DFT results

r2SCAN meta-GGA predicts that the (100) surface of AgPt3Zn2 (P4/mmm) (terminated by a half-occupied layer of Pt, with AgZn2 beneath) has a surface energy of 1.61 J/m2.
r2SCAN meta-GGA gives AsFrO6Te (P312) an electron density of states mass of 0.49 m_e, an effective density of conduction states at 300 K of 8.5e+18 per cm³, a distance to the next conduction band of 2.23 eV, a hole mass of 2.8 m_e, a hole density of states mass of 3.8 m_e and an effective density of valence states at 300 K of 1.9e+20 per cm³.
r2SCAN meta-GGA gives 119Sn Mössbauer spectroscopy of ScSn6V6 (P6/mmm) a mean isomer shift against CaSnO3 or SnO2 of 1.79 mm/s.
r2SCAN meta-GGA predicts that SrCuVO4(OH) (P212121) has an elastic constant (C44) of 32.7 GPa, an elastic constant (C55) of 29.9 GPa and an elastic constant (C66) of 53.7 GPa.
r2SCAN meta-GGA predicts that the Al/BeTe(110) metal-semiconductor junction has an interface energy of 0.703 J/m².
r2SCAN+U predicts that MgNiO3 (R-3) has a vibrational free energy (50 K) of 82 meV/atom, a vibrational free energy (100 K) of 81 meV/atom, a vibrational free energy (200 K) of 77 meV/atom, a vibrational free energy (298 K) of 67 meV/atom, a vibrational free energy (600 K) of 2 meV/atom and a vibrational free energy (1000 K) of -137 meV/atom.
HSE06 with spin–orbit coupling gives valence-band holes in BaHfO8P2 (P-3m1) (remark: The holes are so heavy that they may hop rather than move in bands, which the calculation assumes) a Seebeck coefficient at 900 K (doping 1e+18 per cm³) of 889 μV/K, a Seebeck coefficient at 900 K (doping 1e+19 per cm³) of 690 μV/K, a Seebeck coefficient at 900 K (doping 1e+20 per cm³) of 492 μV/K and a Seebeck coefficient at 900 K (doping 1e+21 per cm³) of 294 μV/K.
HSE06 hybrid DFT predicts that Al2GaNP2 (P3m1) ((0001) plane strained biaxially by -0.5%) (remark: doubtful: the cell may not be fully relaxed) has a calculated smallest direct gap of 0.832 eV.